Calculated properties

HSE06 gives interstitial H in Ca2Ti3O8 in C2/m (remark: further charges may be stable) an E(+/0) - E<sub>VBM</sub> of 3.88 eV and an E<sub>CBM</sub> - E(+/0) of 0.54 eV. HSE06 gives a substitutional S dopant next to Ni at an interstitial site in silicon-I an E(2+/+) - E<sub>VBM</sub> of 0.49 eV, an E<sub>CBM</sub> - E(2+/+) of 0.65 eV, an E(+/0) - E<sub>VBM</sub> of 0.53 eV and an E<sub>CBM</sub> - E(+/0) of 0.61 eV. HSE06 gives a Zn-on-Ga substitution in α-gallium fluoride (remark: further charges may be stable) an E(0/-) - E<sub>VBM</sub> of 1.87 eV and an E<sub>CBM</sub> - E(0/-) of 5.88 eV. r2SCAN gives a B-on-Ga substitution next to a S-on-As substitution in zinc blende gallium arsenide an E(+/0) - E<sub>VBM</sub> of 0.88 eV. r2SCAN with HSE06 band edges gives Si vacancy in Ca2GeSiN4 in I-4 an E(4+/3+) - E<sub>VBM</sub> of 0.74 eV, an E<sub>CBM</sub> - E(4+/3+) of 4.27 eV, an E(3+/2+) - E<sub>VBM</sub> of 0.96 eV, an E<sub>CBM</sub> - E(3+/2+) of 4.05 eV, an E(2+/+) - E<sub>VBM</sub> of 1.95 eV and an E<sub>CBM</sub> - E(2+/+) of 3.06 eV. r2SCAN with HSE06 band edges gives an O vacancy defect in O<sub>24</sub>P<sub>6</sub>Ti<sub>3</sub>W in R3 (Wyckoff position 9b at (0.02, 0.82, 0.05)) (remark: further charges may be stable) an E(2+/+) - E<sub>VBM</sub> of 2.68 eV and an E<sub>CBM</sub> - E(2+/+) of 1.25 eV. HSE06 gives a F-on-O substitution next to a Hf vacancy defect in polar orthorhombic hafnium oxide in Pca2<sub>1</sub> (remark: the host may rearrange around F_O–v_Hf(0); F_O–v_Hf can rearrange into a lower defect) an E(0/-) - E<sub>VBM</sub> of 1.72 eV and an E<sub>CBM</sub> - E(0/-) of 4.37 eV. HSE06 predicts that an O vacancy defect next to H at an interstitial site in hafnium silicate in I4<sub>1</sub>/amd (remark: the atom fills the vacancy) has an E(3+/+) - E<sub>VBM</sub> of 2.22 eV, an E<sub>CBM</sub> - E(3+/+) of 5.02 eV, an E(+/-) - E<sub>VBM</sub> of 5.56 eV and an E<sub>CBM</sub> - E(+/-) of 1.69 eV. r2SCAN with HSE06 band edges gives a Li-on-Zn substitution in As<sub>2</sub>SrZn<sub>2</sub> in P-3m1 an E(0/-) - E<sub>VBM</sub> of 0.01 eV and an E<sub>CBM</sub> - E(0/-) of 1.13 eV. r2SCAN+rVV10 with HSE06 band edges predicts that Se on the Ge site in Ge<sub>4</sub>SSe<sub>3</sub> in P-1 (crystallographic site 2i, (x, y, z) = (0.24, 0.62, 0.62)) (remark: further charges may be stable) has an E(0/2-) - E<sub>VBM</sub> of 0.63 eV and an E<sub>CBM</sub> - E(0/2-) of 0.82 eV. r2SCAN with HSE06 band edges gives a Li-on-Be substitution in AsBePSi in Cc an E(0/-) - E<sub>VBM</sub> of 0.05 eV and an E<sub>CBM</sub> - E(0/-) of 1.66 eV. HSE06 predicts that a Sn-on-Te substitution in O<sub>7</sub>STe<sub>2</sub> in Pmn2<sub>1</sub> (remark: further charges may be stable) has an E(0/2-) - E<sub>VBM</sub> of 3.13 eV and an E<sub>CBM</sub> - E(0/2-) of 1.83 eV.